Computed values

Crystal & Symmetry & System & Method & Remark & Result & measured \\
\hline
Cu$_3$AgBr$_4$Cl$_4$ & C2/m, monoclinic & - & LDA & doubtful & formation energy -0.63 eV per atom & - \\
monoclinic HfO2 & P21/c & Sn on Hf's site next to interstitial O & HSE06 & shallow levels aren't counted & most positive stable charge state 2 e & - \\
V$_3$Ni$_6$Ga & P2$_1$/m, monoclinic & - & r2SCAN & - & number of electrons in occupied 3d states per V atom 4.0; DOS-weighted average of E − E$_F$ over occupied V 3d states -2.14 eV; number of electrons in occupied 3d states per Ni atom 8.8; DOS-weighted average of E − E$_F$ over occupied Ni 3d states -2.31 eV; number of electrons in occupied 4s states per Ga atom 1.2; DOS-weighted average of E − E$_F$ over occupied Ga 4s states -7.54 eV & - \\
titanium aluminide (001) deposited on indium disilicate (110) & - & - & r2SCAN+rVV10 with HSE06 band edges & this method failed a lab check: a barrier's change between two metals on one substrate & E$_c$ − E$_F$ at the interface 0.06 eV; E$_F$ − E$_v$ at the interface 4.72 eV & - \\
Pd$_4$CuAu & P4/mmm, tetragonal & - & r2SCAN & - & lightness in the CIE L*a*b* color space 84; CIELAB a* 0.00; b* 6; chroma (C*$_{ab}$) 6 & - \\
P6/mmm YSi2(11-20) on P-3m1 Nd2O2Se(0001) & - & - & r2SCAN+rVV10 & - & shortest film–substrate distance 1.80 Å; interface dipole potential 1.26 eV & - \\
ZrCo5 & F-43m & - & mBEEF & - & atomic volume 12.6 Å³ per atom & - \\
PuAl4 & Imma & - & r2SCAN & - & average Bader charge of Pu 0.72 e; average Bader charge of Al -0.18 e & - \\
NiRu3Al4 & Im-3m & spin-orbit: if heavy & r2SCAN with the coupling to phonons & - & r2SCAN electronic specific heat coefficient γ, including any spin-orbit correction 8.02 mJ/(mol K²) & - \\
rhombohedral SbI$_3$ & - & point defect $\mathrm{Te_{I}}$, reservoirs: phases into which the host would decompose & r2SCAN+rVV10 with HSE06 band edges & further charges may be stable & E$_{form}$ at the VBM (q = +3) 0.24 eV; E$_{form}$ at the VBM (q = +2) 0.68 eV; E$_{form}$ at the VBM (q = +1) 0.72 eV; E$_{form}$ at the VBM (q = 0) 0.83 eV; E$_{form}$ at the VBM (q = -1) 1.56 eV & - \\
Rb3Au3As2 & R-3m & - & r2SCAN+rVV10 & - & effective mass of electrons in the (001) plane 0.25 m0; m$_e$*[001] 1.1 m0 & - \\
Li$_2$AuIn & F-43m, cubic & - & HSE06 with spin–orbit coupling & - & intrinsic σ/τ at 300 K 1200 ×10¹⁸ per Ω m s; intrinsic σ/τ at 600 K 1200 ×10¹⁸ per Ω m s; intrinsic σ/τ at 900 K 1200 ×10¹⁸ per Ω m s & - \\
Cs$_3$BAs$_2$ & C2/c, monoclinic & - & HSE06 & - & theoretical E$_{gap}$ 2.29 eV & Cs3BAs2 (monoclinic): band gap 1.8 eV (single crystal) \\
Sn$_4$AsTe$_2$S & P2/m, monoclinic & - & r2SCAN+rVV10 & - & imaginary part of the interband dielectric function at 3 eV 17; imaginary part of the interband dielectric function at 5 eV 3.7 & - \\
Mn$_3$Fe(PO$_4$)$_4$ & Cm, monoclinic & - & HSE06 & - & theoretical E$_{gap}$ 2.92 eV & - \\
CsTlZnCl$_4$ & P2$_1$/m, monoclinic & - & r2SCAN+rVV10 & - & V$_{zz}$ at the Zn nucleus 1.40 ×10²¹ V/m²; η of the EFG at Zn 0.24; absolute value of the nuclear quadrupole coupling constant of zinc 4.12 MHz; highest Zn NQR frequency 1.22 MHz & - \\